Simulation summary

PbZrO3 (space group R3m), (02-21) surface | r2SCAN | surface energy: 1.08 J/m2
(110)-oriented TiNiSi surface (space group F-43m, #216), no spin | r2SCAN | surface energy: 2.58 J/m2